First-principles data

GaF3 in R-3c, Sn on Ga's site
functional: r²SCAN with HSE06 band edges
zero phonon line (hole capture at charge 0): 6.45 eV
relaxation energy (hole capture at charge 0): 1.87 eV
mean phonon energy (hole capture at charge 0): 64 meV
lower bound on the Huang Rhys factor (hole capture at charge 0): 29.1
classical barrier to nonradiative capture (hole capture at charge 0): 2.81 eV
emission peak if radiative (hole capture at charge 0): 4.58 eV

Ga3AlN4 in Cm, interstitial N
functional: r²SCAN with HSE06 band edges
zero phonon line (hole capture at charge 0): 2.10 eV
relaxation energy (hole capture at charge 0): 1.03 eV
emission peak if radiative (hole capture at charge 0): 1.07 eV
emission width at 300 K (hole capture at charge 0): 0.72 eV

zircon-type HfSiO4, Nb_{Hf} center
functional: HSE06
zero phonon line (electron capture at charge +1): 3.63 eV
relaxation energy (electron capture at charge +1): 0.95 eV
mean phonon energy (electron capture at charge +1): 101 meV
lower bound on the Huang Rhys factor (electron capture at charge +1): 9.4
classical barrier to nonradiative capture (electron capture at charge +1): 1.89 eV
emission peak if radiative (electron capture at charge +1): 2.68 eV

GaAl2As3 in Cc, As vacancy, site 4a at 0.37 0.42 0.12
functional: r²SCAN with HSE06 band edges
remark: further charges may be stable
zero phonon line (hole capture at charge -1): 1.04 eV
relaxation energy (hole capture at charge -1): 0.48 eV
mean phonon energy (hole capture at charge -1): 15 meV
lower bound on the Huang Rhys factor (hole capture at charge -1): 31.1
classical barrier to nonradiative capture (hole capture at charge -1): 0.17 eV
emission peak if radiative (hole capture at charge -1): 0.56 eV

Na5Hf2F13 in C2/m, Na on Hf's site
functional: r²SCAN with HSE06 band edges
zero phonon line (electron capture at charge -2): 4.81 eV
relaxation energy (electron capture at charge -2): 0.90 eV
mean phonon energy (electron capture at charge -2): 44 meV
classical barrier to nonradiative capture (electron capture at charge -2): 4.27 eV
emission peak if radiative (electron capture at charge -2): 3.92 eV
emission width at 300 K (electron capture at charge -2): 0.56 eV

Al3AgAs2Te2 in #115, Vac_{As} center
functional: r²SCAN+rVV10 with HSE06 band edges
remark: further charges may be stable
zero phonon line (electron capture at charge +1): 0.88 eV
relaxation energy (electron capture at charge +1): 0.43 eV
mean phonon energy (electron capture at charge +1): 11 meV
lower bound on the Huang Rhys factor (electron capture at charge +1): 40.3
classical barrier to nonradiative capture (electron capture at charge +1): 0.12 eV
emission peak if radiative (electron capture at charge +1): 0.45 eV

NH4ScAs2O7 in #14, F_{O} center, 4e site (0.15, 0.6, 0.02)
functional: r²SCAN with HSE06 band edges
remark: The perfect crystal gains by a distortion that a defect or a carrier set off in another calculation, so it is probably unstable at 0 K, and these numbers are for the undistorted form
zero phonon line (electron capture at charge 0): 3.28 eV
relaxation energy (electron capture at charge 0): 1.77 eV
mean phonon energy (electron capture at charge 0): 72 meV
lower bound on the Huang Rhys factor (electron capture at charge 0): 24.6
classical barrier to nonradiative capture (electron capture at charge 0): 0.32 eV
emission peak if radiative (electron capture at charge 0): 1.51 eV

tetragonal rutile SnO2, B_{Sn} center
functional: DD-RSH-CAM
zero phonon line (electron capture at charge 0): 1.40 eV
relaxation energy (electron capture at charge 0): 1.35 eV
mean phonon energy (electron capture at charge 0): 62 meV
lower bound on the Huang Rhys factor (electron capture at charge 0): 21.8
classical barrier to nonradiative capture (electron capture at charge 0): 0.00 eV

Ba2BiInS5 in Cmc21, S vacancy, site 4a at 0 0.5 0.91
functional: r²SCAN+rVV10 with HSE06 band edges
remark: further charges may be stable
zero phonon line (hole capture at charge +1): 1.28 eV
classical barrier to nonradiative capture (hole capture at charge +1): 0.00 eV

HfK2H6 in #189, Vac_{Hf} center
functional: r²SCAN with HSE06 band edges
zero phonon line (hole capture at charge +1): 2.63 eV
relaxation energy (hole capture at charge +1): 1.76 eV

Ga2BaSi2O8 in #15, O_{i} center
functional: r²SCAN with HSE06 band edges
zero phonon line (hole capture at charge -1): 3.00 eV
classical barrier to nonradiative capture (hole capture at charge -1): 0.04 eV

Bi4P6Se18 in #2, As_{Se} center, crystallographic site 2i, (x, y, z) = (0.39, 0.83, 0.93)
functional: r²SCAN+rVV10 with HSE06 band edges
zero phonon line (electron capture at charge 0): 1.38 eV
relaxation energy (electron capture at charge 0): 0.41 eV
mean phonon energy (electron capture at charge 0): 20 meV
classical barrier to nonradiative capture (electron capture at charge 0): 0.59 eV
emission peak if radiative (electron capture at charge 0): 0.98 eV
emission width at 300 K (electron capture at charge 0): 0.35 eV

Bi2Se3O9 in #14, S_{O} center, 4e site (0.06, 0.05, 0.43)
functional: r²SCAN with HSE06 band edges
remark: further charges may be stable
zero phonon line (electron capture at charge +4): 2.98 eV
relaxation energy (electron capture at charge +4): 1.35 eV
mean phonon energy (electron capture at charge +4): 28 meV
lower bound on the Huang Rhys factor (electron capture at charge +4): 47.4
classical barrier to nonradiative capture (electron capture at charge +4): 0.49 eV
emission peak if radiative (electron capture at charge +4): 1.63 eV

CuLaOSe in #129, Zr_{La} center
functional: r²SCAN with HSE06 band edges
remark: further charges may be stable
zero phonon line (hole capture at charge 0): 1.83 eV
relaxation energy (hole capture at charge 0): 0.41 eV
mean phonon energy (hole capture at charge 0): 56 meV
lower bound on the Huang Rhys factor (hole capture at charge 0): 7.4
classical barrier to nonradiative capture (hole capture at charge 0): 1.22 eV
emission peak if radiative (hole capture at charge 0): 1.42 eV

Na2Te2O5 in #15, H_{i} center
functional: r²SCAN with HSE06 band edges
remark: further charges may be stable
zero phonon line (hole capture at charge -1): 2.96 eV
relaxation energy (hole capture at charge -1): 1.90 eV
emission peak if radiative (hole capture at charge -1): 1.07 eV
emission width at 300 K (hole capture at charge -1): 0.78 eV

2H-MoTe2 in #194, Vac_{Te} center
functional: DD-RSH-CAM
zero phonon line (electron capture at charge 0): 0.69 eV
relaxation energy (electron capture at charge 0): 0.14 eV
mean phonon energy (electron capture at charge 0): 15 meV
lower bound on the Huang Rhys factor (electron capture at charge 0): 9.4
classical barrier to nonradiative capture (electron capture at charge 0): 0.56 eV
emission peak if radiative (electron capture at charge 0): 0.56 eV

MgSiAsP in I212121, Si vacancy
functional: r²SCAN with HSE06 band edges
remark: further charges may be stable
zero phonon line (electron capture at charge +1): 1.16 eV
relaxation energy (electron capture at charge +1): 0.62 eV
mean phonon energy (electron capture at charge +1): 26 meV
lower bound on the Huang Rhys factor (electron capture at charge +1): 24.3
classical barrier to nonradiative capture (electron capture at charge +1): 0.12 eV
emission peak if radiative (electron capture at charge +1): 0.54 eV

hexagonal Y2O2S, N_{S} center
functional: r²SCAN with HSE06 band edges
zero phonon line (electron capture at charge 0): 2.63 eV
relaxation energy (electron capture at charge 0): 0.89 eV
mean phonon energy (electron capture at charge 0): 36 meV
lower bound on the Huang Rhys factor (electron capture at charge 0): 25.0
classical barrier to nonradiative capture (electron capture at charge 0): 0.85 eV
emission peak if radiative (electron capture at charge 0): 1.74 eV

SiO2 in #9, F_{O} center, 4a site at (0.44, 0.44, 0.02)
functional: r²SCAN with HSE06 band edges
zero phonon line (hole capture at charge 0): 4.82 eV
relaxation energy (hole capture at charge 0): 2.96 eV
mean phonon energy (hole capture at charge 0): 55 meV
lower bound on the Huang Rhys factor (hole capture at charge 0): 53.8
classical barrier to nonradiative capture (hole capture at charge 0): 0.29 eV
emission peak if radiative (hole capture at charge 0): 1.87 eV

zinc-blende ZnSe in F-43m, Fe on Zn's site
functional: DD-RSH-CAM
zero phonon line (electron capture at charge +1): 2.44 eV
relaxation energy (electron capture at charge +1): 0.13 eV
emission peak if radiative (electron capture at charge +1): 2.31 eV
emission width at 300 K (electron capture at charge +1): 0.20 eV

SrAs2O6 in #162, As_{i} center
functional: r²SCAN with HSE06 band edges
zero phonon line (hole capture at charge +2): 3.09 eV
relaxation energy (hole capture at charge +2): 1.84 eV
mean phonon energy (hole capture at charge +2): 43 meV
lower bound on the Huang Rhys factor (hole capture at charge +2): 42.5
classical barrier to nonradiative capture (hole capture at charge +2): 0.22 eV
emission peak if radiative (hole capture at charge +2): 1.26 eV

Nb6LiCl19 in #51, S_{Cl} center, crystallographic position 4j, x/a = 0.15, y/b = 0.5, z/c = 0.93
functional: r²SCAN+rVV10 with HSE06 band edges
zero phonon line (hole capture at charge -1): 1.07 eV
relaxation energy (hole capture at charge -1): 0.27 eV
mean phonon energy (hole capture at charge -1): 34 meV
lower bound on the Huang Rhys factor (hole capture at charge -1): 7.8
classical barrier to nonradiative capture (hole capture at charge -1): 0.60 eV
emission peak if radiative (hole capture at charge -1): 0.80 eV

Cd2GeSiP4 in #82, Ge_{Cd} center, 2a site at (0, 0, 0)
functional: r²SCAN with HSE06 band edges
zero phonon line (hole capture at charge 0): 1.14 eV
relaxation energy (hole capture at charge 0): 0.30 eV
mean phonon energy (hole capture at charge 0): 29 meV
lower bound on the Huang Rhys factor (hole capture at charge 0): 10.3
classical barrier to nonradiative capture (hole capture at charge 0): 0.58 eV
emission peak if radiative (hole capture at charge 0): 0.84 eV

Zn4CdTe4S in #44, Vac_{S} center
functional: r²SCAN+rVV10 with HSE06 band edges
zero phonon line (hole capture at charge -1): 1.57 eV
relaxation energy (hole capture at charge -1): 0.50 eV
mean phonon energy (hole capture at charge -1): 12 meV
lower bound on the Huang Rhys factor (hole capture at charge -1): 43.3
classical barrier to nonradiative capture (hole capture at charge -1): 0.58 eV
emission peak if radiative (hole capture at charge -1): 1.07 eV